Calculations on Mo2AlRh (Pmm2) with AM05 yield a volume of 14.6 Å3/atom.